Within PET-OMAD-S+D3(BJ) (machine-learned potential), anatase-type tin dioxide (I41/amd, #141) is found to have a unit-cell volume of 162.5 Å³ and a number of atoms in the cell of 12.
NaMgSb (P4/nmm, #129) was studied in GGA-PBEsol, where its volume of the unit cell (Z = 2) equals 162.0 Å³.